Computed values

| formula | space group | system | theory | remark | result |
|---|---|---|---|---|---|
| DyPtGe2 | Immm, #71 | - | r2SCAN meta-GGA | 4f levels left out | E_above_hull 0.0 meV atom⁻¹; D(E_F) 0.27 per eV per atom; bare Sommerfeld coefficient 2.48 mJ/(mol K²); theoretical density 10.87 g/cm^3; formation energy per atom including spin-orbit coupling -0.924 eV per atom |
| La3PtGe3 | C2/m, #12 | - | r2SCAN meta-GGA | - | E_above_hull 14 meV atom⁻¹; energy of cohesion 5.21 eV per atom; D(E_F) 0.32 per eV per atom; bare Sommerfeld coefficient 5.32 mJ/(mol K²); theoretical density 7.78 g/cm^3; formation energy per atom including spin-orbit coupling -1.046 eV per atom |
| Sc4Nb2Sn3C3 | C2/c, #15 | - | r2SCAN meta-GGA | - | E_above_hull 0.0 meV atom⁻¹; energy of cohesion 5.88 eV per atom; D(E_F) 0.37 per eV per atom; bare Sommerfeld coefficient 10.6 mJ/(mol K²); theoretical density 6.12 g/cm^3; formation energy per atom including spin-orbit coupling -0.752 eV per atom |
| Cr2VO5 | P-1 | - | PET-OMat, harmonic, at constant volume, on a structure that the potential relaxed and DFT didn't | - | lattice specific heat C_v at 298 K (harmonic phonons, ML potential) 146.4 J/(mol K) |
| TaRhAuZn | P4mm, #99 | - | r2SCAN meta-GGA | - | E_above_hull 61 meV atom⁻¹; energy of cohesion 4.93 eV per atom; D(E_F) 0.41 per eV per atom; bare Sommerfeld coefficient 3.84 mJ/(mol K²); theoretical density 14.69 g/cm^3; formation energy per atom including spin-orbit coupling -0.372 eV per atom |
| ScRh5 | Cmmm, #65 | - | PBEsol+DMFT | - | electronic specific heat coefficient C_el/T 18.732 mJ/(mol K²) |
| Mg6CoO7 | R-3, #148 | - | r2SCAN, quasi-harmonic to first order, at constant pressure, with the electrons' part, if any | - | r2SCAN-calculated heat capacity Cp at 300 K 269 J/(mol K) |
| HNiO2 | Pmn21, #31 | - | PBEsol+DMFT | - | electronic specific heat coefficient C_el/T 12.252 mJ/(mol K²) |
| Ba2AlGeP | P21/m | - | r2SCAN+rVV10 | - | phonon entropy S_ph(50 K) 32.0 J/(mol K); phonon entropy S_ph(100 K) 80.0 J/(mol K); phonon entropy S_ph(200 K) 148.5 J/(mol K); phonon entropy S_ph(298 K) 194.0 J/(mol K); phonon entropy S_ph(600 K) 278.0 J/(mol K); phonon entropy S_ph(1000 K) 341.0 J/(mol K) |
| BaNiTeO6 | P312, #149 | - | r2SCAN+U, harmonic, at constant volume | - | r2SCAN+U harmonic constant-volume heat capacity at 298 K 163.8 J/(mol K) |
| HfV2S4Se2 | P-3m1, #164 | at the lattice parameters of HfZr2S4Se2 | PBEsol+DMFT | - | electronic specific heat coefficient C_el/T 122.40 mJ/(mol K²) |
| Ce2TaS6 | P21/c, #14 | - | r2SCAN meta-GGA | - | E_above_hull 7 meV atom⁻¹; energy of cohesion 5.51 eV per atom; D(E_F) 0.72 per eV per atom; bare Sommerfeld coefficient 15.21 mJ/(mol K²); theoretical density 5.38 g/cm^3; formation energy per atom including spin-orbit coupling -1.778 eV per atom |